* tetragonal tin(110) grown on orthorhombic Cu2MgSiSe4(010): r2SCAN+rVV10 d_min (film–substrate) 2.61 Å, dipole potential step across the interface 0.09 eV
* InLa4 [I4/m, tetragonal]: DFT-r2SCAN width of the hyperbolic region 0.00 eV, average interband dielectric loss factor ε″ over the 800–2500 nm band 57
* Y2WCo2 [Immm]: DFT-PBEsol volume per atom 18 A^3/atom
* GeHfO3 [P2_1/m, monoclinic]: WC (remark: doubtful: it includes the strain energy of another functional's geometry) formation energy -2.6 eV atom⁻¹
* PdNiNbTa [P4mm, tetragonal]: DFT-r2SCAN volume-normalized absorption cross section of a small nanosphere in water (400–700 nm) 9.5 μm²/μm³, volume-normalized absorption cross section of a small nanosphere in water (700–1350 nm) 3.9 μm²/μm³
* CaFr2I2Cl2 [I4/mmm, tetragonal]: r2SCAN shifted to the HSE06 gap + SOC refractive index extrapolated to infinite wavelength 1.76, optical permittivity ε_opt 3.09, refractive index at 589 nm 1.79, double refraction at long wavelengths 0.026, 589 nm birefringence 0.031, reciprocal dispersive power 29
* SnMgTe [F-43m, cubic]: DFT-PBEsol (remark: without LO-TO splitting) highest optical phonon frequency at Γ 113 cm-1
* Hg2ReO6H [Cm, monoclinic]: r2SCAN+rVV10 electric field gradient (EFG) Vzz at rhenium nuclei 22.7 ×10²¹ V/m², electric field gradient asymmetry η at the rhenium nucleus 0.23, magnitude of e²qQ/h at the Re site 1063 MHz, position of the highest-frequency peak in the rhenium NQR spectrum 315 MHz, electric field gradient (EFG) Vzz at hydrogen nuclei 2.35 ×10²¹ V/m², electric field gradient asymmetry η at the hydrogen nucleus 0.14
* C8H24Cl2N4 [P2_1/c, monoclinic]: r2SCAN+rVV10 conduction-band effective mass 1.50 m₀
* Au5Ag6Pd [Immm, orthorhombic]: DFT-r2SCAN electronic density of states N(EF) with SO coupling 0.23 per eV per atom
* Ti4Y3LaO12 [Pm, monoclinic]: r2SCAN+U TC 42 K, mean-field estimate of the ordering temperature 62 K, TCW 62 K, total magnon bandwidth W_mag 61 meV, magnon stiffness constant D 71 meV Å², exchange stiffness parameter 0.48 pJ/m
* Au3AgSr2Ge4 [P-4m2, tetragonal]: DFT-r2SCAN lightness (L*) 76, color coordinate a* 6, CIELAB b* 14, CIELAB chroma C* 15
* Cu3AgF7 [C2/m, monoclinic]: r2SCAN+U theoretical VBM–CBM gap 1.5 eV
* Bi2Y4AsSe [P2/m, monoclinic]: r2SCAN+rVV10 lightness (L*) 65, color coordinate a* 2, CIELAB b* -5, CIELAB chroma C* 5
* V3Rh2Pt [P4/mmm], (110) surface, 5.7 Å film: r2SCAN+rVV10+SOC density of states N(E) averaged over approximately EF ± 0.2 eV 1.103 states/eV per atom
* ThLi5P3 [Cmcm, orthorhombic]: DFT-r2SCAN splitting of the top two valence bands 0.18 eV
* PuMnCeO6 [P4_2nm, tetragonal]: r2SCAN+U total magnetic moment per atom 0.8 μ_B/atom
* Heusler FeCo2Ge (111) surface [Fm-3m, cubic], outermost layer half a plane of Fe, subsurface Co: DFT-r2SCAN vacuum work function 3.9 eV
* RuFeYSi2 [I-4m2, tetragonal]: r2SCAN + SOC MCA constant 0.33 MJ/m³, magnetocrystalline anisotropy energy 0.16 meV per magnetic atom
* SrS3 (strontium trisulfide) [P-42_1m, tetragonal]: DFT-r2SCAN K0 43 GPa
* Sn2CaTe3 [P-3m1, trigonal]: DFT-r2SCAN volume per atom 33 A^3/atom
* Mn(N2H5)2(SO4)2 (manganese hydrazinium sulfate) [P-1, triclinic]: r2SCAN+U+rVV10 K0 43 GPa
* SrLa2S2F4 [I4/mmm], at 300 K: DFT-r2SCAN phonon frequency below which 50% of the heat is carried 59 cm-1, phonon frequency below which 90% of the heat is carried 147 cm-1
* monoclinic copper germanium sulfide (11-1) surface, outermost layer 2 S, subsurface 2 Cu, from the bulk band edges: DFT-r2SCAN surface IP 5.0 eV